Computed values

Within r²SCAN, Zr$_5$H$_8$ (space group I4/m) is found to have an energy above hull of 4 meV/atom, a cohesive energy of 4.21 eV/atom, a states at Fermi level of 0.24 per eV per atom, an unenhanced Sommerfeld coefficient of 7.4 mJ/(mol K²) and a density of 5.66 g/cm³.
Rb$_4$In$_2$S$_5$ (space group P-1) was studied in r²SCAN+rVV10, where its vibrational entropy (50 K) equals 94 J/(mol K), its vibrational entropy (100 K) equals 206 J/(mol K), its vibrational entropy (200 K) equals 361 J/(mol K), its vibrational entropy (298 K) equals 462 J/(mol K), its vibrational entropy (600 K) equals 648 J/(mol K) and its vibrational entropy (1000 K) equals 786 J/(mol K).
Sc2Mg6Zr (space group P6/mmm) was studied in r²SCAN, where its energy above hull equals 62 meV/atom, its cohesive energy equals 2.65 eV/atom, its states at Fermi level equals 0.90 per eV per atom, its unenhanced Sommerfeld coefficient equals 19.17 mJ/(mol K²) and its density equals 2.63 g/cm³.
Within r²SCAN, SrAg$_2$GeSe$_2$S$_2$ (space group C2) is found to have a vibrational entropy (50 K) of 64.0 J/(mol K), a vibrational entropy (100 K) of 143.2 J/(mol K), a vibrational entropy (200 K) of 254.4 J/(mol K), a vibrational entropy (298 K) of 328.0 J/(mol K), a vibrational entropy (600 K) of 463.2 J/(mol K) and a vibrational entropy (1000 K) of 564.0 J/(mol K).
Nd$_2$Ru$_2$Al (space group Immm) (at p = 5 GPa) was studied in PBEsol+DMFT, where its electronic heat capacity coefficient γ equals 8.645 mJ/(mol K²).
amorphous Si58B42 oxynitride with 18% N was studied in r²SCAN+rVV10 (remark: a learned potential made the glass), where its vibrational entropy at 300 K equals 1.53 k_B per atom and its zero-point energy equals 116 meV/atom.
CoIr$_3$ (space group C2/m) was studied in r²SCAN, where its energy above hull equals 4 meV/atom, its cohesive energy equals 6.52 eV/atom, its states at Fermi level equals 0.80 per eV per atom, its unenhanced Sommerfeld coefficient equals 7.56 mJ/(mol K²), its density equals 19.51 g/cm³ and its formation energy with spin-orbit coupling equals -0.003 eV/atom.
Within PBEsol+DMFT, WRu2Ni (space group P4/mmm) (-1% uniaxial strain along [001]) is found to have an electronic heat capacity coefficient γ of 6.448 mJ/(mol K²).
Y4Sn2N (space group I4/mmm) was studied in r²SCAN, where its energy above hull equals 40 meV/atom, its cohesive energy equals 5.12 eV/atom, its states at Fermi level equals 0.75 per eV per atom, its unenhanced Sommerfeld coefficient equals 12.46 mJ/(mol K²), its density equals 5.73 g/cm³ and its formation energy with spin-orbit coupling equals -1.148 eV/atom.
Within PET-OMat, harmonic, on a structure that the potential relaxed and DFT didn't, Ru2WO7 (space group P21) is found to have a ratio of the lowest phonon gap's upper edge to its lower (1 if there is no gap) by a learned potential of 1.05, a zero-point energy by a learned potential of 72.5 meV per atom and a vibrational entropy at 298 K by a learned potential of 169 J/(mol K).
Within r²SCAN, SrAl$_4$O$_7$ (space group Pmn2$_1$) is found to have a vibrational entropy (50 K) of 18 J/(mol K), a vibrational entropy (100 K) of 56 J/(mol K), a vibrational entropy (200 K) of 134 J/(mol K), a vibrational entropy (298 K) of 205 J/(mol K), a vibrational entropy (600 K) of 370 J/(mol K) and a vibrational entropy (1000 K) of 511 J/(mol K).
Within PBEsol+DMFT, a thin (11-20)-oriented layer of LaFe$_2$Si (film thickness ~8 Å, plane indexed on the ordered lattice) is found to have an electronic heat capacity coefficient γ of 46.08 mJ/(mol K²).